crystal & space group & case & theory & remark & result & observed \\
\hline
In4Al2PSb5 & P3m1 & +3% biaxial strain in the (0001) plane, other dimensions held & r2SCAN & - & mean distance to the nearest neighbour 2.748 Å; shortest distance from In to its first shell of neighbours 2.595 Å; longest distance from In to its first shell of neighbours 2.877 Å & - \\
BaAu2Ge2 & I4/mmm & - & r2SCAN & metallic, and in good metals electrons carry most of the heat & bulk over shear modulus 2.69; longitudinal sound speed 3.25 km/s; transverse sound speed 1.62 km/s; mean sound speed 1.81 km/s; Debye temperature 189 K; minimum lattice thermal conductivity 0.44 W/(m K) & - \\
V2FePtN & P4/mmm & - & r2SCAN & - & permittivity at 633 nm (ε1) -3.9; permittivity at 633 nm (ε2) 25 & - \\
yttrium sulfide & Pnma & Fe on the Y site (FeY), 4c site at fractional coordinates (0.01, 0.25, 0.19), growth optimized for forming this defect & r2SCAN with HSE06 band edges & - & formation energy with Fermi level in mid gap 1.58 eV & - \\
KCu6Cl12 & R-3 & - & r2SCAN+U+rVV10 & - & nearest neighbours (Cu–Cl) 2.24 Å; nearest neighbours (K–Cl) 3.35 Å & - \\
Nb10Si7 & P-31m & - & r2SCAN & - & reflectance (450 nm) 50 %; reflectance (550 nm) 51 %; reflectance (633 nm) 57 %; reflectance (650 nm) 57 % & - \\
BiInS3 & Pnma & missing Bi atom (VBi), under the most favorable growth conditions for the defect & r2SCAN+rVV10 with HSE06 band edges & further charges may be stable & formation energy with Fermi level at valence band top (charge -3) 5.56 eV & - \\
cadmium telluride & P6422 & self-trapped hole polaron & r2SCAN+rVV10 & no self-trapped carrier was found & trapping energy 0.00 eV & - \\
MgCdSnS3 & P3m1 & -0.5% biaxial strain in the (11-20) plane & HSE06 & without LO-TO splitting & highest zone-center phonon frequency 302 cm⁻¹ & - \\
Co4Ti3Fe & Im-3m & on the lattice of Co4Mn3Fe & r2SCAN & - & mean distance to the nearest neighbour 2.460 Å; mean distance from the Ti site to its 8 nearest neighbours 2.460 Å & - \\
aluminum nitride & - & complex of B on the Al site and Li on the Al site (BAl–LiAl) & HSE06 & the host may rearrange around B_Al–Li_Al(+2); the host may rearrange around B_Al–Li_Al(+1) & transition level above valence band (+2/+1) 0.35 eV; transition level below conduction band (+2/+1) 5.25 eV & - \\
TaVTe3 & C2/m & - & r2SCAN+rVV10 & - & largest spin moment within a sphere 1.04 μB & - \\
La(OH)Se & P21/m & - & r2SCAN & - & mean electron effective mass 1.40 electron masses & - \\
yttrium orthoaluminate & Pnma & - & rMS-RPBEl & doubtful: it includes the strain energy of another functional's geometry & formation energy -3.21 eV per atom & formation enthalpy -1813.4 kJ/mol (perovskite, 298 K) \\
Ba2P6O17 & P21 & - & r2SCAN & - & theoretical band gap 6.26 eV & - \\
Fm-3m Pt(100) on Pnma BeAl2O4(100) & - & - & r2SCAN+rVV10 & this method failed a lab check: work of separation & work of separation 1.98 J/m² & - \\
MgTa2N3 & P63/mcm & - & r2SCAN & - & mean absorption of a small sphere in water from 400 to 700 nm 11.2 μm² per μm³ & - \\
lithium hexafluorohafnate & P-31m & temp. 300 K & r2SCAN & - & frequency below which heat is carried (50%) 70 cm-1; frequency below which heat is carried (90%) 212 cm-1 & - \\
MgTiRh2 & P4/mmm & - & r2SCAN & - & states at the Fermi level 0.21 per eV per atom & - \\
LiLuSn & P63mc & - & r2SCAN & - & states at the Fermi level per eV per atom of its element (Lu 5d) 0.38; states at the Fermi level per eV per atom of its element (Lu 4f) 0.00; states at the Fermi level per eV per atom of its element (Sn 5s) 0.003; states at the Fermi level per eV per atom of its element (Sn 5p) 0.090 & - \\
SrGaNbO5 & C2/c & - & r2SCAN + SOC & - & valence spin splitting 0.00 meV; valence spin splitting coefficient α 0.00 eV Å; conduction spin splitting 0.00 meV; conduction spin splitting coefficient α 0.00 eV Å & - \\
KSr2NpBr8 & P2/m & - & r2SCAN+rVV10 & - & energy above hull 81 meV/atom; cohesive energy 3.92 eV/atom; density 4.06 g/cm³; formation energy with spin-orbit coupling -2.102 eV/atom & - \\
ordered Sr0.5Ca0.5Se & P4/mmm & - & r2SCAN+rVV10 & - & energy above hull 28 meV/atom; cohesive energy 4.72 eV/atom; density 4.20 g/cm³ & - \\
WSI & F-43m & - & r2SCAN + SOC & - & valence split off energy 0.27 eV; valence spin splitting 0.00 meV; conduction spin splitting 0.00 meV; conduction spin splitting coefficient α 0.07 eV Å & - \\